First-principles data

MnVO(PO₄) [C2/c, No. 15] | r²SCAN+rVV10 | volume of the conventional unit cell (Z = 4): 345.3 Å³ | volume per atom: 10.79 Å³
ScSnTaO₆ [P4₂nm, No. 102] | r2SCAN | unit-cell volume (Z = 2): 215.1 Å³
Na₂MgMn₂P₂H₂ [Cmce, No. 64] | r2SCAN | conventional cell volume (36 atoms): 534.2 Å³ | volume per atom: 14.84 Å³
thortveitite-type Mg₂P₂O₇ | r2SCAN | volume of the conventional unit cell (Z = 2): 234.5 Å³ | volume per atom: 10.66 Å³
In₃GaP₂Sb₂ [C2/m, No. 12] | PBEsol | volume of the conventional unit cell: 362.9 Å³ | number of formula units Z: 2
Ti₂TcHg [P4/mmm, No. 123] | r2SCAN | volume of the unit cell: 66.44 Å³ | number of formula units Z: 1
MgGe2SnO5 [P3m1] | rVV10 | unit cell volume: 135.7 Å³ | number of formula units Z: 1
PbZn2O3 [Immm] | HSEsol | volume of the conventional unit cell (12 atoms): 146.8 Å³
Mg₂Cd₃S₃Se₂ [Imm2, No. 44] | MACE-MPA-0 (machine-learned potential) | conventional cell volume: 530.9 Å³ | number of formula units Z: 2
LiCaAgAl [F-43m] | PBE | unit cell volume (Z = 4): 323.9 Å³
rock-salt NaBr [Fm-3m] | CHGNet 0.3.0 (machine-learned potential) | unit cell volume (8 atoms): 222.0 Å³
PbSbO₂Br [I4mm, No. 107] | PBE | unit-cell volume: 205.7 Å³ | number of atoms in the cell: 10 | volume per atom: 20.57 Å³
Fe2PtPd3Ni2 [Amm2] | PET-OMat-S (machine-learned potential) | volume of the unit cell: 217.1 Å³ | number of formula units Z: 2 | volume per atom: 13.57 Å³
Li2Mg2TeO6 [C2/m] | r2SCAN | unit cell volume: 229.2 Å³ | number of formula units Z: 2
RuO₂ [I4₁/amd, No. 141] | PBEsol | volume of the unit cell (Z = 4): 142.1 Å³
CuAgB₂S₄ [I-4, No. 82] | r2SCAN | conventional cell volume (Z = 2): 242.4 Å³
CuHf [Pm-3m, No. 221] | RPBE | unit cell volume (2 atoms): 34.72 Å³ | volume per atom: 17.36 Å³
LaScO₃ [P3m1, No. 156] | SevenNet-0 (machine-learned potential) | volume of the conventional unit cell: 71.29 Å³ | number of atoms in the cell: 5 | volume per atom: 14.26 Å³
Zr₂PdAl₃ [R-3m, No. 166] | GAM | unit cell volume (hexagonal axes, Z = 3): 312.6 Å³
SBr2 [I-4] | r²SCAN+D4 | unit-cell volume (Z = 8): 861.1 Å³
V₅Ru₄Ni [P4/mmm, No. 123] | r2SCAN | volume of the conventional unit cell (Z = 1): 130.6 Å³
K4(O2)Br2 [I4/mmm] | r²SCAN+rVV10 | cell volume: 440.2 Å³ | number of atoms in the cell: 16 | volume per atom: 27.51 Å³
BiNiF₆ [R-3, No. 148] | r²SCAN+U | unit-cell volume (hexagonal axes, Z = 3): 344.4 Å³
ThVO₄F [P2₁/c, No. 14] | r2SCAN | cell volume (Z = 4): 402.9 Å³